DFT results

* Cs$_2$NaTiF$_6$ (cesium sodium titanium fluoride) (space group C2/m): r²SCAN+U unit cell volume 1036 Å³, number of atoms in the cell 60, volume per atom 17.27 Å³
* In$_2$PbTe (indium lead telluride) (space group I$\bar{4}$2d): HSE06+D3 unit cell volume 577.1 Å³, number of formula units Z 4, volume per atom 36.07 Å³